Simulation summary

## intermetallic Mn2PdAu2 (space group No. 12)
r²SCAN + SOC results
orbital magnetic moment of palladium with spins along the b axis: 0.003 μ_B
orbital magnetic moment of gold with spins along the b axis: 0.011 μ_B

## intermetallic Ti3Pd3Pt2 (space group No. 47)
r²SCAN + SOC results
local orbital moment on Pt for spin quantisation along the a axis: -0.006 μ_B

## intermetallic V6MnAl (space group No. 200)
r²SCAN + SOC results
local orbital moment on V for spin quantisation along the a axis: -0.007 μ_B

## intermetallic CoNi14Rh (space group No. 38)
r²SCAN + SOC results
Co orbital moment for magnetization along the c axis: 0.076 μ_B
local orbital moment on Co for spin quantisation along the a axis: 0.078 μ_B

## RbGdTe4 (rubidium gadolinium telluride) (space group No. 125)
r²SCAN + SOC results
Gd orbital moment for magnetization along [110]: 0.022 μ_B
Gd orbital moment for magnetization along [1 −1 0]: 0.023 μ_B

## Mn2FeNiN (manganese iron nickel nitride) (space group No. 123)
r²SCAN + SOC results
local orbital moment on Ni for spin quantisation along the a axis: 0.061 μ_B
local orbital moment on N for spin quantisation along the a axis: -0.002 μ_B

## intermetallic ZrTaFeRu (space group No. 99)
r²SCAN + SOC results
Zr orbital moment for magnetization along the c axis: -0.005 μ_B
Ta orbital moment for magnetization along the c axis: -0.009 μ_B
Fe orbital moment for magnetization along the c axis: 0.042 μ_B
Ru orbital moment for magnetization along the c axis: -0.002 μ_B

## intermetallic Sr2NiRh (space group No. 160)
r²SCAN + SOC results
Ni orbital moment for magnetization along the c axis: 0.014 μ_B
local orbital moment on Ni for spin quantisation along the a axis: 0.017 μ_B

## intermetallic FeCoNi3 (space group No. 63)
r²SCAN + SOC results
Co orbital moment for magnetization along the c axis: 0.071 μ_B
local orbital moment on Co for spin quantisation along the a axis: 0.071 μ_B

## ZrFeNiAl (space group F-43m)
r²SCAN + SOC results
Ni orbital moment for magnetization along the c axis: 0.023 μ_B
local orbital moment on Ni for spin quantisation along the a axis: 0.012 μ_B

## PbMnIrO6 (lead manganese iridium oxide) (space group No. 163)
r²SCAN + SOC results
Mn orbital moment for magnetization along [1 −1 0]: -0.018 μ_B

## intermetallic CrCo2Zn (space group No. 123)
r²SCAN + SOC results
Co orbital moment for magnetization along the c axis: 0.059 μ_B
Co orbital moment for magnetization along [1 −1 0]: 0.053 μ_B

## KCuVCl5 (potassium copper vanadium chloride) (space group No. 15)
r²SCAN + SOC results
orbital magnetic moment of copper with spins along the b axis: 0.022 μ_B
orbital magnetic moment of vanadium with spins along the b axis: -0.034 μ_B

## Cr2AgAu9 (space group P4/mmm)
r²SCAN + SOC results
Cr orbital moment for magnetization along the c axis: -0.040 μ_B
Ag orbital moment for magnetization along the c axis: 0.002 μ_B
local orbital moment on Ag for spin quantisation along the a axis: 0.004 μ_B

## Ta4FeGe3 (space group I4/mcm)
r²SCAN + SOC results
Fe orbital moment for magnetization along the c axis: 0.174 μ_B
local orbital moment on Ta for spin quantisation along the a axis: -0.008 μ_B
local orbital moment on Fe for spin quantisation along the a axis: 0.129 μ_B

## intermetallic Ni4Zn (space group No. 87)
r²SCAN + SOC results
Ni orbital moment for magnetization along the c axis: 0.036 μ_B
local orbital moment on Ni for spin quantisation along the a axis: 0.038 μ_B